Simulation summary

Formula, Symmetry, Method, Result
In5Pt4La2, Fmmm, r²SCAN, average Bader charge of La 1.63 e; average Bader charge of Pt -1.18 e; average Bader charge of In 0.29 e
Pt7GaGe2, I4/mmm, r²SCAN, average Bader charge of Pt -0.39 e; average Bader charge of Ga 1.03 e; average Bader charge of Ge 0.85 e